Task: estimate the r2SCAN+rVV10 with HSE06 band edges result for the lanthanum ferrite (110) (Pnma)/beryllium oxide (0001)B (P6_3mc) interface, coincidence cell 2.
Answer: valence offset (film less substrate) 0.901 eV and conduction offset (film less substrate) -5.04 eV

Task: estimate the DFT (r2SCAN) result for CePt2Sn (No. 194).
Answer: sizes of spin moments (with spin-orbit coupling, Ce) 0.69 μB

Q: What does r2SCAN on a learned potential's paths give for v_{S} migration in B1 MgS (ion charge: -2, path: the easiest)?
A: The migration barrier is 1.79 eV.

Q: What does DFT (r2SCAN) give for Zr6Ru5Ir (No. 71)?
A: The interband ε2 (0.5 eV) is 54, the interband ε2 (0.75 eV) is 39, the interband ε2 (1 eV) is 29, the interband ε2 (1.25 eV) is 26, the interband ε2 (1.5 eV) is 26 and the interband ε2 (2 eV) is 19.

Task: estimate the hybrid DFT (HSE06) result for RuMo3C2N2 (No. 164).
Answer: calculated band gap 0.00 eV

Task: estimate the DFT (r2SCAN) result for Ca3Ga4Ge4 (Immm).
Answer: mean Bader charge (Ca) 1.38 e, mean Bader charge (Ga) -0.09 e and mean Bader charge (Ge) -0.94 e

In the lab, unstrained In3Te4 (hR7, R-3m) shows a = 4.27, c = 40.9 Å.
Task: estimate the r2SCAN+D3(BJ) result for In3Te4 (No. 166) (ε_[0001] = -3%, uniaxial).
Answer: lattice constant a 4.296 Å, lattice constant c 40.01 Å, density 6.661 g/cm³, mean distance to the nearest neighbour 2.933 Å, shortest distance from In to its first shell of neighbours 2.866 Å and longest distance from In to its first shell of neighbours 3.198 Å

Task: estimate the DFT-PBEsol result for Tl3PS4 (No. 62).
Answer: formation energy -0.40 eV/atom

Q: What does DFT-PBEsol give for the (1 0 0) surface plane of BaMgS2 (No. 62) (14.3 Å slab)?
A: The surface electron affinity is 4.03 eV.

Task: estimate the r2SCAN+rVV10 result for 1T-SnS2.
Answer: electron mass (in the ab plane) 0.37 m_e and electron mass (along c) 0.93 m_e

Q: What does r2SCAN+rVV10 give for KPbInBr6 (No. 163)?
A: The volume is 35.4 Å³/atom.

Task: estimate the DFT (r2SCAN) result for VFe11Si4 (R-3m).
Answer: field gradient Vzz (V) 0.47 ×10²¹ V/m², field gradient's asymmetry (V) 0.00, quadrupole coupling size (V) 0.589 MHz and highest NQR line (V) 0.126 MHz